{"compound": "AgAu2Sb", "space_group": "P4/mmm, #123", "method": "PET-OMat-S (machine-learned potential)", "volume of the unit cell (Z = 1) [Å³]": 79.19}
{"compound": "TaZr2", "space_group": "I4/mmm", "method": "PBEsol", "cell volume V [Å³]": 124.0, "number of formula units Z": 2}
{"compound": "Fe3OsEu2", "space_group": "P63/mmc, #194", "method": "PBE+U", "unit cell volume [Å³]": 217.3, "number of formula units Z": 2, "volume per atom [Å³]": 18.11}
{"compound": "AgNaCl2", "space_group": "R-3m, #166", "method": "PBE", "unit-cell volume (hexagonal axes) [Å³]": 271.0, "number of atoms in the cell": 12, "volume per atom [Å³]": 22.59}
{"compound": "CoPtO2 delafossite", "method": "PET-OMAD-S (machine-learned potential)", "volume of the unit cell (hexagonal axes, Z = 3) [Å³]": 120.8}
{"compound": "thortveitite-type Mn2P2O7", "space_group": "C2/m", "method": "r2SCAN+U", "conventional cell volume [Å³]": 253.7, "number of atoms in the cell": 22}
{"compound": "Au", "space_group": "Fm-3m, #225", "method": "PET-OMat-S (machine-learned potential)", "cell volume [Å³]": 71.76, "number of atoms in the cell": 4, "volume per atom [Å³]": 17.94}
{"compound": "Pb2ScSbO6", "space_group": "Pa-3", "method": "r²SCAN", "unit-cell volume [Å³]": 539.2, "number of atoms in the cell": 40}